DFT results

compound	space group	case	method	remark	result
Y3Ag3HfSe8	R-3m	-	r2SCAN+rVV10	-	effective mass of electrons in the (001) plane 0.68 m_0; electron effective mass m_e* along the c direction 2.6 m_0
IrPtCu2Al4	P3m1	-	HSE06	-	calculated band gap E_g 0.0 eV
RbV2IO8	C2/m	-	r2SCAN shifted to the HSE06 gap	-	real part of the refractive index at 589 nm with the electric field 41° off the a axis 2.18; 589 nm refractive index for polarization 36° off the c-axis 2.30; refractive index along the b axis at 589 nm 2.39
Ba2Pd6AsP	R-3m	-	r2SCAN	-	perceptual lightness L* 73; CIELAB red-green coordinate a* 0.00; CIELAB b* 1; colour coordinate C* (CIELAB) 1
Sr3SnBi4	Pmn21	-	r2SCAN+rVV10	-	average partial charge on strontium by Bader partitioning 1.34 e; average partial charge on tin by Bader partitioning -0.40 e; average partial charge on bismuth by Bader partitioning -0.90 e
Ca2Se3	P-1	-	LDA	-	calculated band gap E_g 0.8 eV
Ta5GaB2	Fmmm	neutral Ga-on-Ta antisite (14-fold site), 32-atom cell, from the pure elements	BEEF-vdW	-	energy of formation 1.4 eV
bcc Cs(110)/cubic YZn(110) stack	-	-	r2SCAN+rVV10	-	work of separation per unit area 0.68 J/m²; shortest nearest-neighbour distance across the interface 3.63 Å; Φ(Cs) − Φ(YZn) -1.54 eV
LiCuIn2Te4	I-4	-	r2SCAN+SOC	-	spin-orbit split-off energy 0.55 eV; spin splitting ΔE_VB 0.00 meV; SOC-induced conduction-band spin splitting 0.00 meV; CB spin-splitting coefficient α 0.11 eV Å
K2NaGeOF5	I4mm	+2.25% biaxial strain in the (110) plane, other dimensions held	r2SCAN	-	conduction-band effective mass 0.58 m_0
Ag2Hg2P2Se5S3	P1	-	rMS-RPBEl	-	direction-averaged hole mass m_h (harmonic mean) 0.698 m_0
In2Al5Sb6As	R3m	-3% biaxial strain in the (0001) plane	PBEsol0	-	calculated band gap E_g 1.3 eV
Nb4AlB	P4/mcc	-	r2SCAN	-	compression modulus 189 GPa
Ba3Sc2TeO9	P6_3mc	at 300 K	r2SCAN	-	a-axis lattice thermal conductivity of a single 100 nm grain 2.1 W m⁻¹ K⁻¹; intragrain lattice thermal conductivity along b for a grain size of 100 nm 2.1 W m⁻¹ K⁻¹; grain-interior phonon thermal conductivity parallel to c at 100 nm grain size 1.4 W m⁻¹ K⁻¹
Nb4AuIn	Cmmm	-	r2SCAN	-	ρλ along the worst axis 19.7 ×10⁻¹⁶ Ω m²
ScTaGa	P4/nmm	substitutional Sn impurity at the Ga site (Sn_Ga), 1 in 8	LDA	-	DOS within ~0.4 eV of E_F 0.715 states/eV per atom
SnTaV2O8	Cmmm	-	HSE06	-	calculated band gap E_g 0.7 eV
LaPd2Si2	I4/mmm	-	r2SCAN	-	critical temperature for superconductivity with Coulomb parameter μ* = 0.10 0.72 K; critical temperature for superconductivity with Coulomb parameter μ* = 0.16 0.11 K
NiPdCuSn	F-43m	-	r2SCAN	-	Sn 5s electron count per atom (filled states) 1.4; barycentre of the filled part of the Sn 5s band referenced to the Fermi energy -8.60 eV; Sn 5p electron count per atom (filled states) 3.0; barycentre of the filled part of the Sn 5p band referenced to the Fermi energy -4.19 eV
Mg4MnSe5	I-4	-	r2SCAN+rVV10	-	average frequency weighted by the Mg partial VDOS 250 1/cm; average frequency weighted by the Mn partial VDOS 163 1/cm; average frequency weighted by the Se partial VDOS 137 1/cm
Li2Sr5Ca10Si4S18	P3m1	-	HSE06	-	calculated band gap E_g 1.5 eV
alpha-NaFeO2	R-3m	-	r2SCAN+U	-	principal EFG component V_zz at the Na site -1.14 ×10²¹ V/m²; η_Q(Na) 0.00; abs(C_Q) for Na 2.86 MHz; highest nuclear quadrupole resonance frequency of sodium 1.43 MHz; principal EFG component V_zz at the Fe site 2.23 ×10²¹ V/m²; η_Q(Fe) 0.00
Ca6GaN5	P63/mcm	Ga on N's site, site 6g at 0.7 0 0.25	HSE06	further charges may be stable	transition level ε(4+/3+) measured from the VBM 0.43 eV; transition level ε(4+/3+) measured down from the CBM 1.21 eV; transition level ε(3+/2+) measured from the VBM 0.78 eV; transition level ε(3+/2+) measured down from the CBM 0.86 eV
CsHBrF	Pm	-	r2SCAN+rVV10	-	electron effective mass for density of states calculations 0.39 m_0; effective conduction band density of states (300 K) 6.1e+18 cm^-3; energy distance from the lowest conduction band to the next 0.61 eV; hole effective mass 2.0 m_0; m*_DOS,h 7.8 m_0; valence band effective density of states N_v at 300 K 5.4e+20 cm^-3
CuAuIn2	Amm2	-	r2SCAN	-	In 5p electron count per atom (filled states) 2.1; barycentre of the filled part of the In 5p band referenced to the Fermi energy -3.69 eV
MgBeGe2As4	I-4	-	SevenNet-l3i5 (machine-learned potential)	-	elastic stiffness constant C44 25.50 GPa; Poisson's ratio (Hill) 0.346; aggregate compressional wave velocity V_P 4.388 km s⁻¹; isotropic aggregate V_S 2.131 km s⁻¹; Debye temperature from elastic wave velocities 251.1 K
KHfO(AsO4)	C2/c	-	r2SCAN	-	average partial charge on potassium by Bader partitioning 0.86 e; average partial charge on hafnium by Bader partitioning 2.76 e; average partial charge on arsenic by Bader partitioning 2.87 e; average partial charge on oxygen by Bader partitioning -1.30 e
Rb3AgMo2O8	P-3m1	-	r2SCAN	-	formation energy relative to the convex hull 2 meV per atom; energy of cohesion 4.83 eV/atom; theoretical density 4.41 g/cm3
melt-quenched amorphous 70.1SiO2–29.9Al2O3 (mol%)	-	-	r2SCAN+rVV10	a learned potential made the glass	optical dielectric constant 2.42; zero-frequency dielectric constant 5.77
chalcopyrite CuAlTe2	-	(112)-oriented surface	r2SCAN+rVV10	may be polar	surface energy γ 0.6 J/m²
Th2Tl	I4/mcm	-	PBEsol+SOC	-	temperature coefficient of resistance (TCR) at 300 K 0.34 % per K; electrical resistivity at 77 K 12 uOhm cm; resistivity of a 8 nm nanowire along the most favorable of the three axes at 300 K 51 uOhm cm; 300 K current-weighted mean free path of conduction electrons 4.4 nm; Drude scattering time τ at 300 K 11 fs; electronic thermal conductivity κ_e at 300 K estimated using the Wiedemann-Franz law 14 W m⁻¹ K⁻¹
TaN(11−20) (ε-TaN structure) with a Sn(100) overlayer	-	-	r2SCAN+rVV10	-	interface separation energy 1.02 J/m²; metal–substrate work of adhesion W_a (not exceeding 2σ_metal) 1.02 J/m²; interfacial distance 2.33 Å